Ba2CaRuSb3 (space group P1), compare: mixture / DFT-PBEsol / volume in PBEsol: 31.65 Å³ per atom / formation energy in PBEsol: -0.795 eV per atom